Simulation summary

* NbWTi2O8 (P2/m): PET-OMAD-S (machine-learned potential) unit cell volume 130.5 Å³, number of formula units Z 1, volume per atom 10.88 Å³